Lu2RuO5 [P21/c]
functional: HSE06
net magnetic moment: 0.00 μB/formula unit

CMn₂ [Pnnm, orthorhombic]
functional: rMS-RPBEl
magnetic moment: 5.01 μB/formula unit

MnNp₂Rb₂Te₆ [C2/m, monoclinic]
functional: r2SCAN+rVV10
total magnetic moment: 11.0 μB/formula unit

Nb4C2PBr2 [R3m]
functional: r2SCAN+rVV10
total magnetic moment per formula unit: 0.00 μB

UCdNAs [R-3m]
functional: TM
remark: another spin order may be lower
net magnetic moment: 1.02 μB per formula unit

Ac₂NiO₆Tc [P4/mbm, tetragonal]
functional: r2SCAN+U
total magnetic moment per formula unit: 0.00 μB

NiAu [P4/nmm]
functional: HISS
remark: doubtful: the cell isn't fully relaxed; other calculations of this phase find no net moment
total magnetic moment per formula unit: 1.08 μ_B

F₂₈H₈K₁₀N₂NaRhZn₆ [P1, triclinic]
functional: r2SCAN+rVV10
magnetic moment: 0.00 μB per formula unit